According to DFT-r2SCAN, Ce₂SnO₂ (I4/mmm) has a unit cell volume (Z = 2) of 215.0 Å³.
At the r2SCAN+rVV10 level, CuSn₂Sb₃ (I4̄m2) shows a volume of the unit cell of 378.6 Å³ and a number of atoms in the cell of 12.
According to MACE-MPA-0 (machine-learned potential), BaCuAgO₂ (C2/c) has a volume of the conventional unit cell of 365.5 Å³, a number of formula units Z of 4 and a volume per atom of 18.27 Å³.
According to DFT-r2SCAN, Ti3W2C4N (P63mc) has a unit cell volume of 200.6 Å³ and a number of formula units Z of 2.
According to DFT-r2SCAN, MgSnH₆ (R3̄) has a cell volume (hexagonal axes, 24 atoms) of 259.0 Å³ and a volume per atom of 10.79 Å³.
At the DFT-r2SCAN level, ZrTi₂Nb₆ (C2/m) shows a unit cell volume of 330.3 Å³ and a number of atoms in the cell of 18.
According to PET-OMat-S (machine-learned potential), RuCo₅ (P6̄2m) has a volume of the unit cell of 67.34 Å³ and a number of atoms in the cell of 6.
At the DFT-r2SCAN level, ordered Sn₀.₅Ge₀.₅ (R3̄m) shows a volume of the conventional unit cell (hexagonal axes, 12 atoms) of 349.7 Å³.
At the PBEsol+U level, GdCo₂Ge₂ (I4/mmm) (remark: not the ground state) shows a unit-cell volume (Z = 2) of 154.6 Å³.
According to DFT-r2SCAN, Li₃CaHf₈Zr₄N₁₆ (I4/mmm) has a unit cell volume of 729.6 Å³ and a number of atoms in the cell of 64.
According to vdW-DF3-opt2, AlOCl (Pmmn) has a unit cell volume of 89.04 Å³ and a number of formula units Z of 2.
At the DFT-r2SCAN level, Ni₂VGa (Fm3̄m) shows a volume of the conventional unit cell of 189.3 Å³ and a number of formula units Z of 4.
At the rVV10 level, AuSeO₃ (P1̄) shows a unit cell volume (Z = 2) of 169.9 Å³.
According to DFT-PBEsol, stannite Ag₂ZnSiSe₄ has a conventional cell volume (Z = 2) of 376.4 Å³.
According to DFT-HSE06, SrIn₂I₄ (C2/m) has a cell volume of 648.8 Å³ and a number of formula units Z of 2.
At the DFT-PBE level, NaCl-type HfC shows a unit-cell volume of 100.4 Å³ and a number of atoms in the cell of 8.